DFT results

| Crystal | Space group | Functional | Result |
|---|---|---|---|
| Au2Ag2Ca7 | Imm2, no. 44 | r2SCAN | elastic constant (C44) 10.1 GPa; elastic constant (C55) 20.7 GPa; elastic constant (C66) 17.6 GPa |
| CrPt3O8 | P6_3mc, no. 186 | r2SCAN | elastic constant (C11) 293 GPa; elastic constant (C12) 126 GPa; elastic constant (C13) 95.3 GPa; elastic constant (C33) 160 GPa; elastic constant (C44) 65.5 GPa |
| AgGe2As3 | Cc, no. 9 | r2SCAN | elastic constant (C46) -6.1 GPa |
| BaSr2Al2Sb4 | C2/m | r2SCAN+rVV10 | elastic constant (C44) 13.4 GPa; elastic constant (C55) 16.6 GPa; elastic constant (C66) 18.8 GPa; elastic constant (C15) 4.2 GPa; elastic constant (C25) -1.2 GPa; elastic constant (C35) 2.9 GPa |
| Cu2MnAlSe4 | I-4 | r2SCAN | elastic constant (C11) 77.5 GPa; elastic constant (C12) 59.4 GPa; elastic constant (C13) 57.5 GPa; elastic constant (C33) 86.7 GPa; elastic constant (C44) 26.4 GPa; elastic constant (C66) 28.3 GPa |
| Zn7Ir3 | C2/m, no. 12 | r2SCAN | elastic constant (C44) 89.0 GPa; elastic constant (C55) 40.6 GPa; elastic constant (C66) 91.2 GPa; elastic constant (C15) 20.6 GPa; elastic constant (C25) -11.4 GPa; elastic constant (C35) -20.3 GPa |
| AgH3C5O3S | P-1 | r2SCAN | elastic constant (C44) 15.6 GPa; elastic constant (C55) 12.6 GPa; elastic constant (C66) 4.0 GPa; elastic constant (C14) -0.6 GPa; elastic constant (C15) 5.0 GPa; elastic constant (C16) 2.8 GPa |
| alpha′-gallium(III) sulfide | Cc, no. 9 | r2SCAN | elastic constant (C46) -10.7 GPa |
| RhSrBa2O6 | C2/m, no. 12 | r2SCAN | elastic constant (C46) -12.4 GPa |
| Bi2In9Ba3 | Immm, no. 71 | r2SCAN | elastic constant (C44) 12.3 GPa; elastic constant (C55) 16.3 GPa; elastic constant (C66) 26.1 GPa |
| Sc(OH)Br2·5H2O | P-1, no. 2 | r2SCAN+rVV10 | elastic constant (C24) 7.5 GPa; elastic constant (C25) -4.0 GPa; elastic constant (C26) -3.9 GPa; elastic constant (C34) 5.6 GPa; elastic constant (C35) -2.3 GPa; elastic constant (C36) -4.9 GPa |
| Al2CuPdIr2Ti2 | P-4m2, no. 115 | r2SCAN | elastic constant (C11) 306 GPa; elastic constant (C12) 105 GPa; elastic constant (C13) 195 GPa; elastic constant (C33) 220 GPa; elastic constant (C44) 100 GPa; elastic constant (C66) 13.6 GPa |
| Ba6SbS4 | Cmcm, no. 63 | r2SCAN+rVV10 | elastic constant (C11) 67.4 GPa; elastic constant (C12) 26.9 GPa; elastic constant (C13) 20.9 GPa; elastic constant (C22) 52.0 GPa; elastic constant (C23) 25.2 GPa; elastic constant (C33) 59.6 GPa |
| AlTa | Cmmm, no. 65 | r2SCAN | elastic constant (C11) 188 GPa; elastic constant (C12) 185 GPa; elastic constant (C13) 132 GPa; elastic constant (C22) 245 GPa; elastic constant (C23) 98.7 GPa; elastic constant (C33) 243 GPa |
| Nb6O | C2/m | r2SCAN | elastic constant (C44) 62.9 GPa; elastic constant (C55) 87.2 GPa; elastic constant (C66) 55.7 GPa; elastic constant (C15) -14.4 GPa; elastic constant (C25) -7.4 GPa; elastic constant (C35) -1.0 GPa |
| TiTaRhAu | P4mm | r2SCAN | elastic constant (C11) 249 GPa; elastic constant (C12) 181 GPa; elastic constant (C13) 161 GPa; elastic constant (C33) 218 GPa; elastic constant (C44) 114 GPa; elastic constant (C66) 114 GPa |